{"formula": "NpCe₅N₆", "sg": "#12", "xc": "DFT (r2SCAN)", "Np local moment [μB]": 2.83}